When Nb2S3I4 in C2 is calculated with r2SCAN+D4, the unit cell volume is 671.6 Å³ and the number of formula units Z is 2. When the Zr-Au-Cu compound Zr4AuCu in Cmmm is calculated with r²SCAN, the unit cell volume (Z = 2) is 244.0 Å³.